Calculated properties

SrCaSi4O10 (space group P1); r2SCAN; conventional cell volume: 165.9 Å³; number of formula units Z: 1
K$_2$BiNbO$_6$ (space group Pmm2); PBEsol; conventional cell volume: 137.7 Å³; number of formula units Z: 1
HfSnS$_4$ (space group Pmc2$_1$); r2SCAN+D3(BJ); conventional cell volume (12 atoms): 276.0 Å³
NaSn$_2$F$_5$ (space group P4$_2$/nbc); r2SCAN; conventional cell volume (64 atoms): 1102 Å³
Rb2ClI (space group R-3m); MACE-MPA-0 (machine-learned potential); conventional cell volume (hexagonal axes): 524.0 Å³; number of formula units Z: 3
platinum monoboride (space group I4$_1$/amd); PET-MAD-S 1.6 (machine-learned potential) (remark: doubtful: it relaxed to a cell whose proportions differ from the given one's by over 8%); conventional cell volume (16 atoms): 170.6 Å³
RbCuMnTe$_2$ (space group I$\bar{4}$m2); r2SCAN+rVV10; conventional cell volume: 280.2 Å³; number of formula units Z: 2
MgAc2O4 (space group I4/mmm); MACE-MPA-0 (machine-learned potential); conventional cell volume (Z = 2): 208.4 Å³